DFT results

WC gives trigonal calcium manganese fluoride (CaMnF6) [#149] a conventional cell volume (Z = 1) of 109.4 Å³. rev-vdW-DF2 gives monoclinic NbPtSe2Te2 [#10] a conventional cell volume of 151.1 Å³ and a number of atoms in the cell of 6.